Calculated properties

When wurtz-stannite Ag2CdS4Sn is calculated with DFT (r2SCAN), the formation energy E_f of the most favorable swap defect between two different elements is 0.21 eV.

When LaNiSi3 [I4mm] is calculated with DFT (r2SCAN), the formation energy E_f of the most favorable swap defect between two different elements is 0.90 eV.